Computed values

At the r2SCAN+U level, K15NaNi8O16 in Cm shows a B$_0$ of 35 GPa.
At the r²SCAN level, LaRh$_2$B$_2$ in No. 139 shows a B$_0$ of 133 GPa.
At the LDA level, Zr$_6$CuSn in No. 200 (ε_[111] = +2%, uniaxial) shows a DOS near E$_F$ (about ±0.2 eV) of 0.754 states/eV per atom.
At the r²SCAN level, Sr$_2$MgZn$_2$ in No. 15 shows a 450 nm reflectance of 62 %, a 550 nm reflectance of 76 %, a 633 nm reflectance of 77 % and a 650 nm reflectance of 77 %.
At the r2SCAN+rVV10 with HSE06 band edges level, a CdBr$_2$/HfSe$_3$ van der Waals heterostructure shows a CBM of CdBr$_2$ relative to HfSe$_3$ of 1.09 eV.
At the r²SCAN level, a largely disordered Tl$_3$Hf/a-HfSiO$_4$ stack, with 7 interfacial O atoms per nm² (remark: a learned potential made the glass) shows a vacuum WF of the gate electrode with the dielectric removed of 3.862 eV.
According to r2SCAN+rVV10, LaCeSbBr$_2$ in No. 156 has a magnetic moment at the Ce site of 1.11 μ_B.
At the r²SCAN level, φ-AgIn$_2$ (P = 1 GPa) shows a DOS near E$_F$ (about ±0.2 eV) of 0.375 states/eV per atom.
At the r²SCAN level, michenerite (BiPdTe) shows a crystallographic density D$_x$ of 9.68 g/cm³, an energy above the convex hull of competing phases of -29 meV atom⁻¹, a cohesive energy of the solid of 3.23 eV per atom and a DOS at the Fermi level of 0.46 per eV per atom. Experimentally, it has a density of 10 g/cm³ (michenerite, X-ray density, approximate).
According to r²SCAN, Sc$_6$Si$_2$BiSe$_3$ in No. 12 has a cell volume per atom of 21.8 Å3/atom.
According to r²SCAN, LaAg$_2$Zn$_9$ in No. 166 has a real dielectric function ε$_1$(633 nm) of -7.8 and an imaginary part of the relative permittivity at 633 nm of 39.
According to r²SCAN, TiRh$_5$Zn$_4$ in No. 123 has a plasma frequency ω$_p$ of 4.98 eV, an rms band velocity at the Fermi level of 5.87 ×10⁵ m/s, a product of resistivity and mean free path of 12.0 ×10⁻¹⁶ Ω m², a minimum plasma frequency of 4.23 eV, a maximum plasma energy ħω_p of 5.32 eV and an electrical resistivity times electron mean free path (ρ·λ) for transport along the best axis of 10.7 ×10⁻¹⁶ Ω m².
At the r²SCAN level, HfMnB4 in Pbam shows a single-crystal elastic constant C44 of 195 GPa, a single-crystal elastic constant C55 of 202 GPa and a single-crystal elastic constant C66 of 250 GPa.
According to r²SCAN, HfZrTiPd$_4$P$_4$ in No. 6 has a single-crystal elastic constant C11 of 206 GPa, a single-crystal elastic constant C12 of 116 GPa, a single-crystal elastic constant C13 of 103 GPa, a single-crystal elastic constant C22 of 227 GPa, a single-crystal elastic constant C23 of 118 GPa and a single-crystal elastic constant C33 of 284 GPa.
At the r2SCAN+rVV10 level, Ta$_3$NbS$_6$ in No. 182 shows a B$_0$ of 113 GPa.
At the r2SCAN+rVV10 level, KNaNbCl6 in P-31c shows a net magnetic moment μ of 0.11 μB/atom.
According to SevenNet-l3i5 (machine-learned potential), Cs$_2$Rb$_4$OTe$_2$ in No. 12 has a cell volume per atom of 40.3 Å3/atom.
At the r²SCAN level, HgCdO2 in R-3m shows an energy above the convex hull of 0.0 meV atom⁻¹, a cohesive energy of the solid of 2.66 eV per atom, a crystallographic density D$_x$ of 8.72 g/cm³ and an energy of formation including the spin-orbit interaction of -0.864 eV per atom.
At the r²SCAN level, V6GaAl5 in Immm shows a calculated energy gap of 0.00 eV.
According to r²SCAN, Nb$_3$Ni$_5$Sb$_5$ in No. 5 has a cell volume per atom of 19.6 Å3/atom.
At the r2SCAN+rVV10 level, NbOBr$_3$ in No. 113 shows a Nb-projected mean phonon frequency of 216 cm^-1, an O-projected mean phonon frequency of 418 cm^-1 and a Br-projected mean phonon frequency of 114 cm^-1.
At the r²SCAN level, NbVFe in No. 74 shows a G of 75.2 GPa, an elastic modulus of 197 GPa, a Poisson ratio of 0.31, a crystallographic density D$_x$ of 7.77 g/cm³, a bulk modulus of 171 GPa and a universal anisotropic index of 0.21.
At the r²SCAN level, Be on Al's site next to a vacancy of N in wurtzite AlN in P63mc shows a (2+/1+) double donor level above the valence band of 0.93 eV, a (1+/0) donor level above the valence band of 1.23 eV and a (0/1−) acceptor level above the valence band of 4.47 eV.
At the HISS level, face-centered cubic Pd (under biaxial strain of -0.75% in the (111) plane) shows a calculated energy gap of 0.00 eV. In the lab, unstrained Pd (Fm-3m) shows a band gap of 0 eV (a metal, no gap).